Computed values

When the TlNbI3BrCl2(1 -1 0) surface in P1 is calculated with r2SCAN+rVV10, the surface energy is 0.17 J/m2.
When a Cr (110)/YPO4 (100) (zircon structure) stack is calculated with r2SCAN+rVV10 with HSE06 band edges, the electron barrier is 3.31 eV.
When MoZn2Ga in P4/mmm is calculated with SCAN, the density of states within about 0.2 eV of the Fermi level is 0.568 states/eV per atom and the mean Fermi velocity is 3.770 10⁵ m/s.
When Sc2NiAs in Amm2 is calculated with r²SCAN, the elastic constant (C44) is 59.2 GPa, the elastic constant (C55) is 77.4 GPa and the elastic constant (C66) is 85.3 GPa.
When the LaRuGe3(1 0 0) surface in I4mm (6.6 Å slab) is calculated with r²SCAN, the mean distance to the nearest neighbour is 2.577 Å, the distance between the film's outermost nuclei is 4.604 Å and the shortest distance between two atoms is 2.371 Å.
When S on Hg's site in HgCd3S4 in P-43m is calculated with DD-RSH-CAM, the transition level above valence band (+1/0) is 0.96 eV, the transition level below conduction band (+1/0) is 1.15 eV, the transition level above valence band (0/-1) is 2.00 eV, the transition level below conduction band (0/-1) is 0.11 eV, the transition level above valence band (-1/-2) is 2.08 eV and the transition level below conduction band (-1/-2) is 0.03 eV.
We ran r²SCAN on the IrP2(1 0 0) surface in P2_1/c (outermost layer P, subsurface Ir, from the bulk band edges) and found that its surface ionization energy is 5.42 eV.
We ran r²SCAN on AlGe in Imm2 and found that its shear modulus is 35.4 GPa, its Young's modulus is 90.3 GPa, its Poisson ratio is 0.28, its density is 3.82 g/cm³, its hydrostatic bulk modulus is 65.7 GPa and its universal anisotropy index is 2.8.
We ran r²SCAN on MgZrSb in I4/mmm and found that its elastic constant (C11) is 105 GPa, its elastic constant (C12) is 51.7 GPa, its elastic constant (C13) is 46.4 GPa, its elastic constant (C33) is 152 GPa, its elastic constant (C44) is 35.6 GPa and its elastic constant (C66) is 58.0 GPa.
When Ba2As2Te5 in P21 is calculated with r2SCAN+rVV10, the mean Bader charge (Ba) is 1.42 e, the mean Bader charge (As) is 0.07 e and the mean Bader charge (Te) is -0.60 e.
When scheelite CaWO4 (uniaxial ε_[001] = +2%, ε_⊥ = 0) is calculated with PBEsol, the lowest optical phonon at the zone centre (negative if imaginary) is 73.85 cm⁻¹, the mean electronic relative permittivity is 3.864, the long-wavelength refractive index (mean over directions) is 1.966 and the birefringence (extraordinary less ordinary index) is 0.021. When unstrained CaWO4 (scheelite, I41/a) is measured, the electronic permittivity is 3.75 (along c) and the size of the birefringence is 0.016 (at 589 nm, natural). When unstrained CaWO4 (tetragonal, I41/a) is measured, the refractive index is 1.92 (anisotropic).
We ran r2SCAN+rVV10 on C6H6F4N4O8 in P21/c and found that its electron density of states mass is 30 m_e, its effective density of conduction states at 300 K is 4.1e+21 per cm³, its distance to the next conduction band is 0.00 eV, its hole mass is 21 m_e, its hole density of states mass is 23 m_e and its effective density of valence states at 300 K is 2.7e+21 per cm³.
We ran HSE06 on a vanadium substitutional on Al in theta-Al2O3 (4i site at (0.34, 0, 0.18)) and found that its transition level above valence band (+2/+1) is 0.32 eV, its transition level below conduction band (+2/+1) is 6.26 eV, its transition level above valence band (+1/0) is 2.04 eV, its transition level below conduction band (+1/0) is 4.54 eV, its transition level above valence band (0/-1) is 4.64 eV and its transition level below conduction band (0/-1) is 1.94 eV.
We ran r²SCAN on YMn9Si4 in I4/mcm and found that its net magnetic moment is 0.00 μB/atom.
We ran r²SCAN on SrGeOS2 in P2_12_12_1 (remark: signs depend on the cell's orientation) and found that its Pockels coefficient (r63) is 1.47 pm/V, its Pockels coefficient (r41) is 1.02 pm/V and its Pockels coefficient (r52) is -0.17 pm/V.
We ran r²SCAN on TiIr2Pd in P4/mmm and found that its states at the Fermi level per eV per atom of its element (Ti 3d) is 0.25, its states at the Fermi level per eV per atom of its element (Ir 5d) is 0.61 and its states at the Fermi level per eV per atom of its element (Pd 4d) is 0.26.
We ran r²SCAN on VWSi4 in C2/m (remark: metallic, and in good metals electrons carry most of the heat) and found that its bulk over shear modulus is 1.20, its longitudinal sound speed is 7.73 km/s, its transverse sound speed is 4.86 km/s, its mean sound speed is 5.35 km/s, its Debye temperature is 677 K and its minimum lattice thermal conductivity is 1.8 W/(m K).
When the Zn2HfTiN4(0 1 1) surface in Pc is calculated with r²SCAN (remark: may be polar), the surface energy is 1.82 J/m2.
When a W substitutional on Ta in monoclinic InTaO4 is calculated with r2SCAN with HSE06 band edges, the unpaired electrons (charge +1) is 0.00, the unpaired electrons (charge 0) is 1, the unpaired electrons (charge -1) is 2 and the unpaired electrons (charge -2) is 1.
When the Zr-F pair (Zr_Hf–F_O) in baddeleyite-type HfO2 is calculated with HSE06, the binding energy (positive if they attract) (F_O(+1) + Zr_Hf(0) → F_O–Zr_Hf(+1)) is 0.02 eV, the binding energy (positive if they attract) (F_O(0) + Zr_Hf(0) → F_O–Zr_Hf(0)) is 0.35 eV and the binding energy (positive if they attract) (F_O(0) + Zr_Hf(-1) → F_O–Zr_Hf(-1)) is 0.32 eV.
When Mg2CoI6 in P-31m is calculated with r2SCAN+U+rVV10, the net magnetic moment is 0.00 μB/atom.
We ran r2SCAN+D3(BJ) on SnO in Pmn2_1 (shear strain of +5.4% between the [001] and [010] directions) and found that its hole mass (harmonic mean over directions) is 0.718 m_e, its energy relative to the unstrained cell is 2.989 meV/atom and its shear stress is 0.926 GPa.
We ran r2SCAN+rVV10 on BiMoS3 in P3 (non-spin-polarized) and found that its density is 5.69 g/cm³, its cohesive energy is 4.24 eV/atom and its states at Fermi level is 0.095 per eV per atom.
When MgHg7S4Se4 in P3m1 (+2.4% biaxial strain in the (11-20) plane, other dimensions held) is calculated with r²SCAN, the mean distance to the nearest neighbour is 2.632 Å, the shortest distance from Se to its first shell of neighbours is 2.646 Å and the longest distance from Se to its first shell of neighbours is 2.747 Å.